DFT results

arsenopyrite-type rhodium diantimonide, substitutional N on the Sb site, at (0.16, 0.14, 0.83), Wyckoff 4e, for the growth condition that minimizes the defect's E_f
functional: r2SCAN with HSE06 band edges
E_f(q = 0, EF = E_VBM): 4.36 eV
E_f(q = -2, EF = E_VBM): 4.98 eV

AuAsO4 [C2/c], substitutional Cr on the As site, equilibrated with the crystal's decomposition phases
functional: r2SCAN with HSE06 band edges
E_f(q = -1, EF = E_VBM): 3.75 eV

SnInNaS4 [I-4], vacancy on the S sublattice, at the chemical potential limit most favorable to the defect
functional: r2SCAN+rVV10 with HSE06 band edges
E_f(q = +2, EF = E_VBM): -1.35 eV
E_f(q = +1, EF = E_VBM): 0.27 eV
E_f(q = 0, EF = E_VBM): 0.94 eV
E_f(q = -1, EF = E_VBM): 3.79 eV
E_f(q = -2, EF = E_VBM): 6.73 eV

HgCu2SiTe3S [Cm], substitutional Mg on the Cu site, at the chemical potential limit most favorable to the defect
functional: r2SCAN+rVV10 with HSE06 band edges
E_f(q = +1, EF = E_VBM): 0.70 eV
E_f(q = 0, EF = E_VBM): 1.48 eV

ordered Cd0.5Zn0.5Te [P3m1], substitutional Fe on the Zn site, at the chemical potential limit most favorable to the defect
functional: r2SCAN+rVV10 with HSE06 band edges
E_f(q = +1, EF = E_VBM): 0.22 eV
E_f(q = 0, EF = E_VBM): 0.42 eV
E_f(q = -1, EF = E_VBM): 1.83 eV

baddeleyite (zirconia), substitutional Sm on the Zr site, at the chemical potential limit most favorable to the defect
functional: r2SCAN with HSE06 band edges
remark: further charges may be stable
E_f(q = -1, EF = E_VBM): 2.98 eV

Ba2CaTe3 [P-3m1], La on Ba's site, in the growth that favours it most
functional: r2SCAN+rVV10 with HSE06 band edges
E_f(q = +1, EF = E_VBM): -1.84 eV
E_f(q = -2, EF = E_VBM): 5.29 eV
E_f(q = -3, EF = E_VBM): 7.77 eV

Rb2YScTe4 [P2/m], Zr on Sc's site, in the growth that favours it most
functional: r2SCAN+rVV10 with HSE06 band edges
E_f(q = +1, EF = E_VBM): -0.85 eV
E_f(q = 0, EF = E_VBM): 0.30 eV
E_f(q = -1, EF = E_VBM): 1.98 eV